formula  space group  theory  result
AcLaLi$_{4}$K$_{2}$As$_{4}$  C2/m, No. 12  PBEsol  volume of the unit cell 591.4 Å³; number of atoms in the cell 24; volume per atom 24.64 Å³
SrV$_{2}$Hg$_{2}$  C2/m  PBE  cell volume 464.8 Å³; number of atoms in the cell 20